Within r²SCAN, InVO2(SeO3)2 [Pm, #6] is found to have a formation energy of -1.52 eV/atom.
doubly ordered perovskite NaYNiWO6 was studied in r²SCAN+U, where its formation energy equals -2.53 eV/atom.